When wurtzite CdTe (space group P63mc) is calculated with SevenNet-0 (machine-learned potential), the volume of the unit cell (Z = 2) is 145.7 Å³ and the volume per atom is 36.43 Å³.
We ran MACE-MPA-0+D3(BJ) (machine-learned potential) on wurtzite CuI (space group P63mc) and found that its volume of the unit cell is 106.4 Å³ and its number of formula units Z is 2.
When Al2Mo3O12 (space group R-3, rhombohedral) is calculated with r2SCAN, the volume of the unit cell (hexagonal axes, 102 atoms) is 1611 Å³.
We ran HSE06 on Tm2TeO6 (space group P42/mnm) and found that its volume of the unit cell (18 atoms) is 234.9 Å³.